{"compound": "LaRuAsO", "space_group": "P4/nmm, #129", "method": "PBE", "formation energy per atom [eV atom⁻¹]": -1.90}
{"compound": "KOs₂O₆", "space_group": "Fm3̄m, #225", "method": "PBE", "formation energy per atom [eV atom⁻¹]": -1.13}
{"compound": "KNaZn₂P₂", "space_group": "Pmma, #51", "method": "rev-vdW-DF2", "formation energy per atom [eV atom⁻¹]": -0.46}
{"compound": "NiVO(PO₄)", "space_group": "C2/c, #15", "method": "r2SCAN", "formation energy per atom [eV atom⁻¹]": -2.22}
{"compound": "Tl3Ta3O6(BO3)2", "space_group": "P-62m", "method": "r2SCAN", "formation energy per atom [eV atom⁻¹]": -2.51}
{"compound": "In₃Sn", "space_group": "I4/mmm, #139", "method": "PBE+D3(BJ)", "formation energy per atom [eV atom⁻¹]": 0.00}
{"compound": "Lu4NH4", "space_group": "P-3m1", "method": "r2SCAN+rVV10", "formation energy per atom [eV atom⁻¹]": -0.97}
{"compound": "Ag₂AlGaTe₄", "space_group": "I4̄, #82", "method": "PBE+D3", "formation energy per atom [eV atom⁻¹]": -0.26}
{"compound": "Sc2SiI", "space_group": "P63/mmc", "method": "r2SCAN", "formation energy per atom [eV atom⁻¹]": -0.90}
{"compound": "Mn₃NiPd₂As₃", "space_group": "Amm2, #38", "method": "r2SCAN", "formation energy per atom [eV atom⁻¹]": -0.42}
{"compound": "LiNiCrO₄", "space_group": "Imma, #74", "method": "r2SCAN", "formation energy per atom [eV atom⁻¹]": -1.83}
{"compound": "CaIn₂Sn₂", "space_group": "Cmmm, #65", "method": "PBE", "formation energy per atom [eV atom⁻¹]": -0.28}
{"compound": "Os6RhIr", "space_group": "P-6m2", "method": "r2SCAN", "formation energy per atom [eV atom⁻¹]": 0.01}
{"compound": "FeRhGe", "space_group": "F4̄3m, #216", "method": "r2SCAN", "formation energy per atom [eV atom⁻¹]": -0.20}
{"compound": "CuInGeSe₄", "space_group": "I4̄, #82", "method": "HSE06+D3", "formation energy per atom [eV atom⁻¹]": -0.44}
{"compound": "IrZnGa", "space_group": "Fdd2, #43", "method": "r2SCAN", "formation energy per atom [eV atom⁻¹]": -0.39}
{"compound": "Ba3Al4Ge4", "space_group": "Immm", "method": "r2SCAN", "formation energy per atom [eV atom⁻¹]": -0.44}
{"compound": "AgAuO₂", "space_group": "C2/m, #12", "method": "HSE06", "formation energy per atom [eV atom⁻¹]": -0.02}
{"compound": "Fe6Sn3Si2Ge", "space_group": "P-6m2", "method": "PBEsol", "formation energy per atom [eV atom⁻¹]": -0.14}
{"compound": "Hf₂N₂IBr", "space_group": "P2₁/m, #11", "method": "r2SCAN+D4", "formation energy per atom [eV atom⁻¹]": -1.79}
{"compound": "Ti₃BC", "space_group": "R3̄m, #166", "method": "r2SCAN", "formation energy per atom [eV atom⁻¹]": -0.75}
{"compound": "Fe₂GaAl", "space_group": "I4/mmm, #139", "method": "r2SCAN", "formation energy per atom [eV atom⁻¹]": -0.13}
{"compound": "Rb₂CuGaBr₆", "space_group": "Fm3̄m, #225", "method": "HSEsol", "formation energy per atom [eV atom⁻¹]": -1.19}
{"compound": "KCaBr3", "space_group": "Cmcm", "method": "PBE", "formation energy per atom [eV atom⁻¹]": -1.96}
{"compound": "SrLaCoO₄", "space_group": "P2₁, #4", "method": "r2SCAN+U", "formation energy per atom [eV atom⁻¹]": -2.71}
{"compound": "Ca₃Fe₂O₅Br₂", "space_group": "I4/mmm, #139", "method": "r2SCAN+rVV10", "formation energy per atom [eV atom⁻¹]": -2.42}
{"compound": "KPt₂ScO₆", "space_group": "C2/m, #12", "method": "r2SCAN", "formation energy per atom [eV atom⁻¹]": -1.65}
{"compound": "CrAs₂O₇", "space_group": "P2₁, #4", "method": "r2SCANh", "formation energy per atom [eV atom⁻¹]": -1.47}
{"compound": "TaNCl", "space_group": "P2₁/m, #11", "method": "r2SCAN", "formation energy per atom [eV atom⁻¹]": -1.39}
{"compound": "La₂PdPtGe₆", "space_group": "P4mm, #99", "method": "r2SCAN", "formation energy per atom [eV atom⁻¹]": -0.75}
{"compound": "Bi₃SbO₇", "space_group": "P1̄, #2", "method": "r2SCAN", "formation energy per atom [eV atom⁻¹]": -1.42}
{"compound": "Si₂H₆BrCl", "space_group": "P1̄, #2", "method": "r2SCAN+D4", "formation energy per atom [eV atom⁻¹]": -0.31}